First-principles data

Nb6RhAl (Pm-3) by r²SCAN -> g(EF) 0.95 per eV per atom
BaNiAgP (P4/nmm) by r²SCAN -> g(EF) 0.56 per eV per atom
SrCuSn (P6̄m2) by r²SCAN -> g(EF) 0.41 per eV per atom
WPd₆Au (P4/mmm) by r²SCAN -> g(EF) 0.34 per eV per atom
Zr₃Cu₄Sn₂ (P6̄2m) by r²SCAN -> g(EF) 0.44 per eV per atom
ordered RhSb₀.₅As₀.₅ (P2₁/m) by r²SCAN -> g(EF) 0.46 per eV per atom
Y₃Cu₂Au₄ (C2/m) by r²SCAN -> g(EF) 0.55 per eV per atom
ordered Sr₀.₅Ca₀.₅ZnSi (P3̄m1) by r²SCAN -> g(EF) 0.16 per eV per atom
ScMg₃Pd₄ (P4/mmm) by r²SCAN -> g(EF) 0.34 per eV per atom
Mg₂PtAl₃ (P6₃/mmc) by r²SCAN -> g(EF) 0.27 per eV per atom
Sc2Pd2Al (Immm) by r²SCAN -> g(EF) 0.61 per eV per atom
SrAg₃In (Imma) by r²SCAN -> g(EF) 0.54 per eV per atom
Ca₂Pd₃Ge₂ (Pmma) by r²SCAN -> g(EF) 0.41 per eV per atom
Y₂RuIr₃Ge₄ (P4̄m2) by r²SCAN -> g(EF) 0.44 per eV per atom
Sc₄Pd₂PtAu (R3̄m) by r²SCAN -> g(EF) 0.55 per eV per atom
ScZrZn (Cmcm) by r²SCAN -> g(EF) 0.70 per eV per atom